Simulation summary

Pt3Ti2ZrSi3 (P3m1) by vdW-DF-C09 -> CBM effective mass 0.46 m0
YNaK2Cl6 (R-3) by GGA-PBEsol (remark: doubtful) -> CBM effective mass 0.91 m0
Ag2LiRhH6 (P-3m1) by r2SCAN+D3(BJ)-ATM -> CBM effective mass 0.48 m0
RuMgCaH6 (F-43m) by r²SCAN -> CBM effective mass 0.69 m0